compound  symmetry  method  calculated VBM–CBM gap [eV]  experiment
orthorhombic BaZn(TeO3)Cl2  Pnma, orthorhombic  HSE  5.2  BaZn(TeO3)Cl2 (orthorhombic): optical gap = 4.48 eV
Li2VS2  P-3m1  r²SCAN  2.1  -